First-principles data

With HSE06, we obtain for Ra2MnO6H6 in P21/c a sizes of the largest moments within atomic spheres (Mn) of 4.24 μB.
Calculations on Ag2MgBa2 in P4/mbm with r2SCAN yield a states at the Fermi level of 0.71 per eV per atom.
Calculations on Ni3InSnSe2 in R-3m with PBEsol yield a bulk modulus of 90 GPa.
Calculations on Ruddlesden–Popper Ta2CaLi2O7 in Pnma with r2SCAN yield a quadrupole coupling size (Ca) of 1.83 MHz, a highest NQR line (Ca) of 0.389 MHz, a field gradient Vzz (Ta) of -15.3 ×10²¹ V/m², a field gradient's asymmetry (Ta) of 0.22, a quadrupole coupling size (Ta) of 1172 MHz and a highest NQR line (Ta) of 250 MHz.
With r2SCAN, we obtain for GaRuCoHf in F-43m an interband ε2 (3 eV) of 19 and an interband ε2 (5 eV) of 17.
With r2SCAN, we obtain for PtRh2Mg3Y2La in Amm2 an elastic constant (C11) of 113 GPa, an elastic constant (C12) of 67.3 GPa, an elastic constant (C13) of 72.2 GPa, an elastic constant (C22) of 117 GPa, an elastic constant (C23) of 59.5 GPa and an elastic constant (C33) of 109 GPa.
With r2SCAN+rVV10, we obtain for MoNbTe4 in Pm (remark: metallic, and in good metals electrons carry most of the heat) a bulk over shear modulus of 1.43, a longitudinal sound speed of 3.23 km/s, a transverse sound speed of 1.94 km/s, a mean sound speed of 2.15 km/s, a Debye temperature of 215 K and a minimum lattice thermal conductivity of 0.45 W/(m K).
Calculations on the (001) face of Mn5Cr3Ti4 in Amm2 (Mn-terminated, with 2 Ti beneath) with r2SCAN yield a work function of 4.13 eV.
Calculations on amorphous Ca0.7Si0.3O0.95N0.24 on GaN with dielectric-dependent PBE0 (remark: a learned potential made the glass) yield a calculated insulator gap of 4.813 eV.
Calculations on electrons in NaCuZrS3 in Cmcm with HSE06+SOC yield a Seebeck coefficient at 300 K (doping 1e+18 per cm³) of -549 μV/K, a Seebeck coefficient at 300 K (doping 1e+19 per cm³) of -355 μV/K, a Seebeck coefficient at 300 K (doping 1e+20 per cm³) of -188 μV/K and a Seebeck coefficient at 300 K (doping 1e+21 per cm³) of -65 μV/K.
Calculations on KBr·H2O in Pmma with HSE06 yield a calculated band gap of 5.71 eV.
With PBEsol+DMFT, we obtain for IrNb in P4/mmm (ε_[100] = -0.5%, uniaxial) a largest lasting moment of a d shell in the paramagnet of 0.095 μB, a largest instantaneous moment of a d shell of 1.714 μB and a mass enhancement of the quasiparticles of 1.074.
With r2SCAN, we obtain for Pd8SnGe2 in C2/m a reflectance (450 nm) of 51 %, a reflectance (550 nm) of 55 %, a reflectance (633 nm) of 58 % and a reflectance (650 nm) of 59 %.
With HSE06, we obtain for CoO5S in C2/c an electronic permittivity of 9.90, a refractive index of 3.15, a birefringence of 2.636, a reflectance below the gap of 0.268 and an electronic polarisability of 14.3 Å³ per formula unit.
Calculations on a dilute Cd impurity in CoB in Pnma with r2SCAN yield a heat of solution of Cd of 3.94 eV, a heat of solution of Cd at saturation of 3.94 eV and a change of volume by one atom of Cd of 9.4 Å³.
With r2SCAN, we obtain for MgCuNa2Cl5 in Cmc21 a volume of 21.5 Å³ per atom.
With r2SCAN+rVV10, we obtain for CuAg2SbO4 in P4122 a volume of 13.1 Å³ per atom.
With PBEsol, we obtain for a silicon dopant on an antimony site in Mo5Sb4 in I4/m (site fraction 1/12) a density of states within about 0.4 eV of the Fermi level of 0.604 states/eV per atom.
Calculations on an aluminum dopant on a zinc site neighboring gallium on the zinc site in ZnGaInO4 in P2/m (ordered mixed crystal) with HSE06 yield a binding energy (positive if they attract) (Fermi level at the valence band's top) of -0.42 eV, a binding energy (positive if they attract) (Fermi level at mid-gap) of -0.42 eV, a binding energy (positive if they attract) (Fermi level at the conduction band's bottom) of -0.42 eV and a binding energy (positive if they attract) (between neutral defects) of -0.42 eV.
Calculations on PtBa3O4 in I4/mmm with r2SCAN yield an energy above hull of 44 meV/atom, a cohesive energy of 5.18 eV/atom, a density of 7.65 g/cm³ and a formation energy with spin-orbit coupling of -2.284 eV/atom.
Calculations on Co8ScO16P3F4 in P1 with r2SCAN+U yield a largest atomic moment of 2.87 μB, a magnetisation of 0.00 T and a lead of parallel spins over the best other order of -20 meV per magnetic atom.
Calculations on an interstitial fluorine atom in Ag3AsS4 in Pmn21 with r2SCAN, against HSE06's band edges yield a defect's acceptor level, above the valence-band top of 0.49 eV and a defect's deepest level, from the nearer band edge of 0.49 eV.
Calculations on a native aluminum interstitial in amorphous Al25Hf12.5O62.5 (site-averaged, EF at VBM, μ_Al from fcc Al) with r2SCAN (remark: the same calculation in HSE06 failed its lab check; a learned potential made the glass) yield a formation energy (charge +3) of -8.46 eV, a formation energy (charge +2) of -4.91 eV and a formation energy (charge +1) of -1.61 eV.
Calculations on CeSrAs2 in P63/mmc with HSE06 yield a calculated least direct gap of 1.27 eV and a calculated band gap with spin-orbit coupling of 1.07 eV.